crystal & space group & system & theory & remark & result \\
\hline
Ag$_4$P$_2$S$_7$ & C2/c, monoclinic & mobile holes (h⁺) & HSE06 with spin–orbit coupling & - & Seebeck coefficient α for a doping density of 1e+18/cm³ at 600 K 671 uV/K; Seebeck coefficient α for a doping density of 1e+19/cm³ at 600 K 472 uV/K; Seebeck coefficient α for a doping density of 1e+20/cm³ at 600 K 276 uV/K; Seebeck coefficient α for a doping density of 1e+21/cm³ at 600 K 90 uV/K \\
BaSc$_2$Se$_4$O$_{12}$ & P$\bar{1}$, triclinic & - & DFT-r2SCAN & - & n(Ba 5p) per atom summed over filled states 6.0; mean energy of the filled barium 5p states measured from the valence band edge -10.71 eV; n(Sc 3d) per atom summed over filled states 1.2; mean energy of the filled scandium 3d states measured from the valence band edge -3.16 eV; n(Se 4p) per atom summed over filled states 2.1; mean energy of the filled selenium 4p states measured from the valence band edge -4.76 eV \\
La2Mn2Si2N & C2/m & - & DFT-r2SCAN & - & electric field gradient V$_{zz}$ at La 6.23 ×10²¹ V/m²; La quadrupolar asymmetry parameter η$_Q$ 0.82; absolute value of the nuclear quadrupole coupling constant of lanthanum 31.1 MHz; La NQR frequency ν$_{NQR}$ (highest line) 6.17 MHz; electric field gradient V$_{zz}$ at Mn -3.41 ×10²¹ V/m²; Mn quadrupolar asymmetry parameter η$_Q$ 0.41 \\
BeCdSn2P4 & I-4 & - & r²SCAN+rVV10 & - & G 41 GPa; Young's modulus (Y) 104 GPa \\
RhGaF$_6$ & R$\bar{3}$, rhombohedral & electron transport & HSE06 with spin–orbit coupling & - & Seebeck coefficient α for a doping density of 1e+18/cm³ at 900 K -816 uV/K; Seebeck coefficient α for a doping density of 1e+19/cm³ at 900 K -617 uV/K; Seebeck coefficient α for a doping density of 1e+20/cm³ at 900 K -419 uV/K; Seebeck coefficient α for a doping density of 1e+21/cm³ at 900 K -223 uV/K \\
Zn$_2$La$_2$SbAsO$_2$(102) surface & P4mm, tetragonal & Zn-terminated, with O and As beneath, from the bulk band edges & DFT-r2SCAN & - & surface electron affinity (EA) 3.40 eV \\
ReKBr$_6$ & C2/c, monoclinic & - & r²SCAN+rVV10 & - & absolute value of the nuclear quadrupole coupling constant of rhenium 350 MHz; Re NQR frequency ν$_{NQR}$ (highest line) 99.4 MHz \\
Ti$_3$SiC$_2$(0001) covered by Sc$_2$C(0001) & - & - & r²SCAN+rVV10 & - & work of separation W$_{sep}$ 3.67 J m-2; shortest film–substrate distance 2.77 Å; work function difference (Sc$_2$C minus Ti$_3$SiC$_2$) -1.09 eV \\
lanthanum zirconium oxide glass (Zr/(La+Zr) = 0.4) & - & - & r²SCAN+rVV10 & a learned potential made the glass; this method failed its lab check; its conductivities tend to be low & Allen-Feldman thermal conductivity at 100 K 0.434 W/(m K); Allen-Feldman thermal conductivity at 150 K 0.584 W/(m K); Allen-Feldman thermal conductivity at 200 K 0.686 W/(m K); Allen-Feldman thermal conductivity at 250 K 0.754 W/(m K); Allen-Feldman thermal conductivity at 400 K 0.853 W/(m K); Allen-Feldman thermal conductivity at 500 K 0.881 W/(m K) \\
RuBaGe & P4/nmm, tetragonal & - & r²SCAN+rVV10 & - & plasma energy 1.25 eV; Fermi-surface rms average of v$_F$ 1.88 ×10⁵ m/s; resistivity–mean free path product (ρλ) 66.9 ×10⁻¹⁶ Ω m²; smallest intraband plasma frequency 1.03 eV; maximum plasma frequency 1.35 eV; resistivity scaling figure of merit ρλ for the best axis 62.1 ×10⁻¹⁶ Ω m² \\
TiSe$_2$O$_6$ & P2$_1$/c, monoclinic & H interstitial defect & r²SCAN with HSE06 band edges & - & (+1/0) defect level above the top of the valence band 3.37 eV; (+1/0) defect level below the bottom of the conduction band 0.65 eV \\
ZrNbIn2 & P4/mmm & - & DFT-r2SCAN & - & small-sphere absorption in water over the 400–700 nm range 14 μm²/μm³; small-sphere absorption in water over the 700–1350 nm range 6.9 μm²/μm³ \\